Calculated properties

At the vdW-DF-C09 level, a sheet of Mn2GeBr6 [C2/m] (1 layer) shows a cleavage energy of 0.29 J/m². According to r2SCAN, Pt [I4/mmm] has an interband ε2 (3 eV) of 8.6 and an interband ε2 (5 eV) of 4.8. At the r2SCAN level, tetragonal CdAu₂I₄ [I-42m, no. 121] shows a formation energy of -0.39 eV per atom. At the r2SCAN with HSE06's shift level, amorphous Sb30As22Se31Te17 (remark: a learned potential made the glass) shows a refractive index at 1550 nm of 3.920. At the r2SCAN level, cubic PdNi₆Sc₁₂ [Im-3, no. 204] shows a magnetisation of 0.12 T and a spin polarisation at Fermi level of -29 %. At the GAM level, Mn3Co [Pm-3m] (remark: doubtful) shows a mean Fermi velocity of 2.541 10⁵ m/s, a shear modulus (Hill average) of 150.7 GPa, a Young's modulus (Hill average) of 380.1 GPa, an elastic constant C11 of 364.7 GPa, an elastic constant C12 of 215.8 GPa and an elastic constant C44 of 240.7 GPa. According to HSE06, CaAl2Se4 [I422] has a theoretical band gap of 3.74 eV. At the r2SCAN level, PrBC [P212121] shows a formation energy of -0.46 eV per atom. At the r2SCAN+rVV10 with HSE06 band edges level, an I-site vacancy in monoclinic PtI₃ [C2/c, no. 15] (Wyckoff position 8f (0.13, 0.43, 0.14), chemical potentials set by the host's decomposition products) shows a formation energy with Fermi level at valence band top (charge +1) of 0.60 eV, a formation energy with Fermi level at valence band top (charge 0) of 0.80 eV and a formation energy with Fermi level at valence band top (charge -1) of 1.60 eV. At the r2SCAN level, ordered Hf₀.₅Zr₀.₅O₂ [I4₁md, no. 109] (remark: signs depend on the cell's orientation) shows an electrons' part of the Pockels coefficient (r51) of -0.01 pm/V, an electrons' part of the Pockels coefficient (r33) of -0.01 pm/V and an electrons' part of the Pockels coefficient (r13) of -0.01 pm/V. At the r2SCAN level, orthorhombic CrAsTe [Pca2₁, no. 29] shows a quadrupole coupling size (As) of 227 MHz, a highest NQR line (As) of 114 MHz, a field gradient Vzz (Te) of 35.6 ×10²¹ V/m² and a field gradient's asymmetry (Te) of 0.03. At the r2SCAN level, orthorhombic NiSc₄Ge₈ [Pmm2, no. 25] shows a field gradient Vzz (Ni) of 0.83 ×10²¹ V/m², a field gradient's asymmetry (Ni) of 0.26, a quadrupole coupling size (Ni) of 3.27 MHz and a highest NQR line (Ni) of 1.65 MHz.